Simulation summary

With r²SCAN, we obtain for a PdSi contact on diamond (111) an interface energy of 3.28 J/m². With r²SCAN, we obtain for MgY<sub>2</sub>Ge<sub>2</sub> (space group P4/mbm, No. 127) a C<sub>abs</sub>/V of a small sphere in water (400–700 nm) of 11 μm²/μm³ and a C<sub>abs</sub>/V of a small sphere in water (700–1350 nm) of 5.0 μm²/μm³.